We ran SevenNet-0 (machine-learned potential) on MgZnHf2O6 in #146 and found that its unit cell volume (hexagonal axes) is 353.6 Å³ and its number of formula units Z is 3.
When PtRu3 in Pm-3m is calculated with rSCAN, the unit-cell volume is 55.66 Å³ and the number of formula units Z is 1.
We ran PBEsol on ordered Si0.5Ge0.5 in #119 and found that its unit cell volume (4 atoms) is 66.87 Å³.
We ran r²SCAN+rVV10 on TlGa2I3 in #11 and found that its volume of the unit cell is 410.6 Å³ and its number of atoms in the cell is 12.
We ran PBEsol on In2AlGaSe4 in #5 and found that its cell volume V is 437.8 Å³ and its number of atoms in the cell is 16.
When Mn2MoN in #160 is calculated with PBEsol, the volume of the unit cell (hexagonal axes, 12 atoms) is 124.8 Å³.
We ran PBEsol on silver(I) phosphate (Ag3PO4) in #215 and found that its unit cell volume is 111.8 Å³ and its number of atoms in the cell is 8.
When Li4ZrTiO6 in #5 is calculated with vdW-DF-cx, the volume of the conventional unit cell is 226.0 Å³ and the number of formula units Z is 2.
We ran r2SCAN on VCrNi4 in #47 and found that its unit cell volume (6 atoms) is 66.60 Å³.
We ran MACE-MPA-0 (machine-learned potential) on BaSr2Ti2SnO9 in #156 and found that its unit cell volume (15 atoms) is 195.1 Å³.
When ordered W0.25Mo0.75Se2 in #187 is calculated with LDA, the cell volume is 234.7 Å³ and the number of atoms in the cell is 12.
When Cd2SnPbPAs3 in P1 is calculated with HSE06, the conventional cell volume is 226.6 Å³, the number of atoms in the cell is 8 and the volume per atom is 28.33 Å³.
When ordered Mg0.5Cd0.5Te in #156 is calculated with CHGNet 0.3.0 (machine-learned potential), the unit cell volume is 141.0 Å³ and the number of atoms in the cell is 4.
We ran PBE+U on CdNi2GeO5 in #129 and found that its cell volume V (Z = 2) is 217.8 Å³.
We ran LDA on K2CuBr4 in #123 and found that its unit cell volume (Z = 1) is 204.4 Å³.
We ran PET-OMat-S (machine-learned potential) on Cu2Mn2TeO6 in #12 (remark: not the ground state) and found that its volume of the unit cell is 319.5 Å³, its number of formula units Z is 2 and its volume per atom is 14.52 Å³.
When K2CdO2 in #139 is calculated with PBE, the volume of the conventional unit cell (Z = 2) is 223.8 Å³.
We ran HSE06 on Ag2In2Te3S in #5 and found that its cell volume V is 505.4 Å³ and its number of formula units Z is 2.
We ran SevenNet-0 (machine-learned potential) on C15 CaPt2 in #227 and found that its cell volume V (24 atoms) is 461.9 Å³ and its volume per atom is 19.25 Å³.
We ran PBEsol on Al2SnGeO7 in #8 and found that its cell volume V is 253.7 Å³, its number of formula units Z is 2 and its volume per atom is 11.53 Å³.
We ran HSE06 on LaRhO3 in Pbcm and found that its unit cell volume (Z = 8) is 491.2 Å³.
When ordered Sc0.5Al0.5N in #123 is calculated with PBEsol, the unit cell volume (4 atoms) is 39.71 Å³ and the volume per atom is 9.928 Å³.
When RbBeSb in #187 is calculated with HSE06, the volume of the conventional unit cell (Z = 1) is 89.19 Å³.
When K2CdF2Cl2 in #123 is calculated with rev-vdW-DF2, the cell volume is 179.6 Å³ and the number of formula units Z is 1.
We ran r2SCAN on Sc5HfN5 in #8 and found that its unit cell volume (22 atoms) is 276.3 Å³.
We ran PBEsol on YSc4N5 in #166 and found that its volume of the conventional unit cell (hexagonal axes) is 353.7 Å³, its number of formula units Z is 3 and its volume per atom is 11.79 Å³.
We ran PBEsol on Ti3Fe8Al in #156 and found that its unit-cell volume is 141.5 Å³ and its number of atoms in the cell is 12.
When Ag2V3SbS6 in #38 is calculated with r2SCAN, the unit-cell volume (24 atoms) is 426.5 Å³.
We ran rigid-ion Morse (force field) on BaCaSn2O6 in #6 (remark: doubtful) and found that its unit-cell volume (10 atoms) is 135.2 Å³ and its volume per atom is 13.52 Å³.
When Cd2PbHgSTe3 in Pm is calculated with r2SCAN, the unit-cell volume (8 atoms) is 283.9 Å³.
We ran PET-OMat-S (machine-learned potential) on BaGd2NiO5 in #71 and found that its unit cell volume (18 atoms) is 260.0 Å³.
We ran r²SCAN+U on MnPdO4 in P2/c and found that its volume of the unit cell (12 atoms) is 117.4 Å³.